Simulation summary

Formula & Symmetry & Theory & Result \\
\hline
AgZnBi & C2/m, no. 12 & DFT (r2SCAN) & conventional cell volume 273.1 Å³; number of atoms in the cell 12; volume per atom 22.76 Å³ \\
ordered Zn0.5Cd0.5O & P4/mmm, no. 123 & DFT (PBEsol) & unit cell volume 45.90 Å³; number of atoms in the cell 4; volume per atom 11.47 Å³ \\
Sr3Ca4 & I4/mmm & DFT (r2SCAN) & unit-cell volume 680.8 Å³; number of atoms in the cell 14; volume per atom 48.63 Å³ \\
LaSc15W16N48 & R3 & r²SCANh & unit cell volume (hexagonal axes, 240 atoms) 2784 Å³ \\
SrCaSnPbTe4 & P2/m, no. 10 & DFT (PBEsol) & unit-cell volume (8 atoms) 266.7 Å³ \\
LiAg2VO4 & I-42m, no. 121 & DFT (r2SCAN) & cell volume 210.6 Å³; number of formula units Z 2; volume per atom 13.16 Å³ \\
Hf3TaSn2B4 & P3m1, no. 156 & DFT (PBEsol) & cell volume V 140.4 Å³; number of atoms in the cell 10 \\
MoCu3 & P-1, no. 2 & DFT (r2SCAN) & unit cell volume (Z = 20) 1012 Å³; volume per atom 12.65 Å³ \\
V14Mo31N48 & P-31m, no. 162 & DFT (r2SCAN) & unit cell volume (Z = 1) 899.3 Å³ \\
NaInPH & P6_3mc, no. 186 & PET-MAD-S 1.6 (machine-learned potential) & unit cell volume (8 atoms) 160.9 Å³; volume per atom 20.11 Å³ \\
Fe3Au2 & P4/mmm, no. 123 & DFT (PBEsol) & unit cell volume 137.8 Å³; number of atoms in the cell 10 \\
La3ZrPd12 & P4/mmm, no. 123 & DFT (r2SCAN) & unit cell volume 285.9 Å³; number of formula units Z 1 \\
SnPb2Se2Te & Immm, no. 71 & DFT (PBEsol) & unit-cell volume 348.7 Å³; number of formula units Z 2; volume per atom 29.06 Å³ \\
CuAu-ordered InGaP2 & P-4m2 & PET-OMAD-S (machine-learned potential) & cell volume (4 atoms) 90.69 Å³ \\
CaYPt4Ga2 & P-6m2, no. 187 & DFT (PBEsol) & unit cell volume 147.3 Å³; number of atoms in the cell 8 \\
A15 Mo3Si & Pm-3n & LAK & unit cell volume (Z = 2) 120.6 Å³ \\
Ba2TiNbO6 & Fm-3m, no. 225 & MACE-MPA-0 (machine-learned potential) & conventional cell volume (40 atoms) 551.8 Å³ \\
A-type yttrium(III) oxide & P-3m1, no. 164 & MACE-MPA-0 (machine-learned potential) & unit cell volume (5 atoms) 69.32 Å³ \\
La3Y2 & R-3m, no. 166 & DFT (r2SCAN) & cell volume (hexagonal axes, Z = 3) 532.9 Å³ \\
brownmillerite dicalcium ferrite & - & BEEF-vdW & unit-cell volume 461.5 Å³; number of atoms in the cell 36 \\
Pb3GeSn2 & P3m1 & PET-OMAD-S (machine-learned potential) & conventional cell volume 215.5 Å³; number of formula units Z 1 \\
LaCo2Ga2 & I4/mmm, no. 139 & hybrid DFT (HSE06) & volume of the conventional unit cell 172.1 Å³; number of atoms in the cell 10 \\
Sn2PbGeSe2Te2 & Pm, no. 6 & DFT (LDA) & volume of the unit cell 217.7 Å³; number of formula units Z 1 \\
ordered Mg0.25Hg0.75Se & P-43m, no. 215 & DFT (r2SCAN) & volume of the conventional unit cell (8 atoms) 230.1 Å³ \\